## a-Y0.7Pr0.3O1.5/monolayer MoS2 interface
r2SCAN with hybrid band edges results
remark: a learned potential made the glass; this method failed its lab check; 4f levels left out
CBO (Y0.7Pr0.3O1.5 relative to MoS2): 3.419 eV
VBO (barrier for holes): -0.062 eV

## ordered Cs0.5Rb0.5VN2 (F-43m), -3.6% biaxial strain in the (001) plane
PET-OMat-S (machine-learned potential) results
volume: 17.8 A^3/atom

## ZnCu2GeTe4 (Ama2)
PBE0 results
remark: doubtful
calculated VBM–CBM gap: 0.97 eV

## Sr2CuN2 (strontium copper nitride) (I4/mmm)
optB86b-vdW results
formation enthalpy: -0.60 eV atom⁻¹

## intermetallic TiAu2(101) surface (I4/mmm), top layer half a plane of Ti, then Au
r²SCAN results
local magnetic moment of the topmost Ti atoms: 1.03 μB

## K2Ag2PbF6 (potassium silver lead fluoride) (C2/m)
r²SCAN results
DOS effective mass md* of the conduction band: 1.6 m₀
effective density of states in the conduction band at 300 K: 5.1e+19 per cm³
gap to the next-higher conduction band: 1.67 eV
hole effective mass mh*: 2.9 m₀
valence band DOS mass: 5.7 m₀
effective valence band density of states (300 K): 3.4e+20 per cm³

## K3Nb3O12B2(10-10) surface (P-62m), top layer half a plane of O, then K, from the bulk band edges
HSE results
surface ionization potential: 8.00 eV

## AuHg2BSe2S2 (Pmn21)
GGA-PBEsol results
harmonic average of the effective mass of holes over crystal directions: 0.513 m₀
shear modulus (VRH average): 19.64 GPa
polycrystalline Young's modulus (Hill): 52.69 GPa
Poisson's ratio from the Hill-averaged bulk and shear moduli: 0.342
speed of sound (longitudinal, polycrystalline): 3.207 km/s